First-principles data

Calculations on Al2PdTi3C [Fd-3m] with r2SCAN yield a mean Bader basin volume V_Bader of Ti of 10.7 Å³, a mean Bader basin volume V_Bader of Pd of 29.0 Å³, a mean Bader basin volume V_Bader of Al of 11.4 Å³ and a mean Bader basin volume V_Bader of C of 14.3 Å³.

With r2SCAN+U+rVV10, we obtain for MoF5 [Pbcm] a mean Bader basin volume V_Bader of Mo of 9.2 Å³ and a mean Bader basin volume V_Bader of F of 14.9 Å³.

With r2SCAN+rVV10, we obtain for InCaSe2 [P4/mmm] a mean Bader basin volume V_Bader of Ca of 13.7 Å³, a mean Bader basin volume V_Bader of In of 21.2 Å³ and a mean Bader basin volume V_Bader of Se of 33.4 Å³.

Calculations on ZnMg3Ca [P21/m] with r2SCAN yield a mean Bader basin volume V_Bader of Ca of 17.7 Å³, a mean Bader basin volume V_Bader of Mg of 18.4 Å³ and a mean Bader basin volume V_Bader of Zn of 48.6 Å³.

Calculations on Pt2BaGe [Pnma] with r2SCAN yield a mean Bader basin volume V_Bader of Ba of 25.0 Å³, a mean Bader basin volume V_Bader of Pt of 25.9 Å³ and a mean Bader basin volume V_Bader of Ge of 14.9 Å³.

Calculations on Ba3ZnB5O10(PO4) [Pmn21] with r2SCAN yield a mean Bader basin volume V_Bader of Ba of 24.1 Å³, a mean Bader basin volume V_Bader of Zn of 10.1 Å³, a mean Bader basin volume V_Bader of B of 1.4 Å³, a mean Bader basin volume V_Bader of P of 2.8 Å³ and a mean Bader basin volume V_Bader of O of 15.0 Å³.

Calculations on C7H5AgN4 [P21/c] with r2SCAN+rVV10 yield a mean Bader basin volume V_Bader of Ag of 20.9 Å³, a mean Bader basin volume V_Bader of C of 10.3 Å³, a mean Bader basin volume V_Bader of N of 11.7 Å³ and a mean Bader basin volume V_Bader of H of 6.2 Å³.

With r2SCAN, we obtain for Sn3InRh4Ba2 [P-4m2] a mean Bader basin volume V_Bader of Ba of 25.2 Å³, a mean Bader basin volume V_Bader of Rh of 23.6 Å³, a mean Bader basin volume V_Bader of In of 20.6 Å³ and a mean Bader basin volume V_Bader of Sn of 22.5 Å³.